Computed values

At the r²SCAN+rVV10 level, Y₄BiS₂ (Cmcm, orthorhombic) shows an elastic constant C11 of 141 GPa, an elastic constant C12 of 58.9 GPa, an elastic constant C13 of 50.2 GPa, an elastic constant C22 of 109 GPa, an elastic constant C23 of 66.1 GPa and an elastic constant C33 of 126 GPa.

At the DFT (r2SCAN) level, TlAlF₄ (thallium tetrafluoroaluminate) (C2/c, monoclinic) shows an RMS atomic displacement (F, a axis, 298 K) of 0.121 angstrom, an rms displacement of F along the b axis at 298 K of 0.113 angstrom and a 298 K rms displacement ⟨u_c²⟩^(1/2) of fluorine atoms of 0.118 angstrom.

According to the study of doping limits (r²SCAN+rVV10, against HSE06's band edges), MgHg4Te5 (I-4m2) has an n-type Fermi-level pinning position below the conduction band edge of -0.42 eV, a Fermi-level limit for hole doping, measured upward from the top of the valence band of -0.12 eV and a larger of the n-type and p-type doping limits of -0.12 eV.

At the r²SCAN+rVV10 level, La₃YP₄ (Cmmm, orthorhombic) shows a B_0 of 80 GPa.

At the DFT (PBEsol) level, a neutral C interstitial in ZrNb2N3 (R32) (48-atom cell) shows an average DOS within approximately ±0.4 eV of the Fermi level of 0.323 states/eV per atom.

At the DFT (PBEsol) level, BaCa₃Te₄ (Pm-3m, cubic) shows an average electron effective mass of 0.34 m_0.

According to DFT (r2SCAN), Hf3Rh4Zn (P4/mmm) has an interband part of Im ε(ω) at a photon energy of 0.5 eV of 53, an interband part of Im ε(ω) at a photon energy of 0.75 eV of 35, an interband part of Im ε(ω) at a photon energy of 1 eV of 22, an interband part of Im ε(ω) at a photon energy of 1.25 eV of 19, an interband part of Im ε(ω) at a photon energy of 1.5 eV of 15 and an interband part of Im ε(ω) at a photon energy of 2 eV of 10.

At the DFT (r2SCAN) level, SrIn₂O₄ (strontium indium oxide) (Fd-3m, cubic) shows an electron–LO-phonon coupling constant α_e of 1.29, an electron-polaron binding energy E_b of 84 meV, an effective mass of the electron polaron of 0.39 m_0 and an average LO phonon energy of 64 meV.

According to hybrid DFT (HSE06), the V(Te) defect in MgHg₂CdTe₄ (I-42m, tetragonal) has a (0/2+) transition level above the valence band of 0.86 eV, a (0/2+) transition level below the conduction band of 0.25 eV, a (2−/0) transition level above the valence band of 1.08 eV and a (2−/0) transition level below the conduction band of 0.04 eV.

According to r²SCAN+U, K2SrMnF6 (P21/c) has a potassium 3p occupation number per atom of 6.0, an occupied K 3p band centre relative to the VBM of -12.60 eV, a manganese 3d occupation number per atom of 5.1, an occupied Mn 3d band centre relative to the VBM of -1.65 eV, a fluorine 2p occupation number per atom of 5.8 and an occupied F 2p band centre relative to the VBM of -3.90 eV.

At the DFT (r2SCAN) level, Hf₂Fe₃Ge (R-3m, rhombohedral) shows a hafnium 5d density of states at the Fermi energy per eV per hafnium atom of 0.42, an iron 3d density of states at the Fermi energy per eV per iron atom of 0.36, a germanium 4s density of states at the Fermi energy per eV per germanium atom of 0.013 and a germanium 4p density of states at the Fermi energy per eV per germanium atom of 0.14.

According to DFT (r2SCAN), Ag₂CrF₈ (P-1, triclinic) has a rate of change of the band gap with pressure of 19.6 meV/GPa, a computed slope of E_g versus the natural logarithm of volume of -1.18 eV, a computed hydrostatic deformation potential of the lowest direct gap (dE/d ln V) of -1.28 eV, a logarithmic derivative of the magnetic moment with respect to volume of -0.36 and a bulk modulus (K) of 60.1 GPa.

At the HSE12s level, NbMoSi₄C₆ (P3m1, trigonal) shows a net magnetic moment μ of 0.07 μ_B/atom.

According to r²SCAN+rVV10, PtGeS₃ (C2/m, monoclinic) (T = 600 K) has a median speed of heat-carrying phonons along the highest-κ direction of 2.9 km s⁻¹ and a median lifetime of phonons carrying heat along the best-conducting direction of 12 ps.

According to DFT (r2SCAN), ZnGeAs₂ (zinc germanium diarsenide) (P-4m2, tetragonal) has a formation energy of -0.20 eV per atom. Experimentally, ZnGeAs2 (I-42d) has a formation enthalpy of -73.2 kJ/mol.

According to r²SCAN+rVV10, the CsIr₂Si₂ (001) surface (I4/mmm, tetragonal) (alternative termination) has a surface energy per unit area of 0.69 J/m².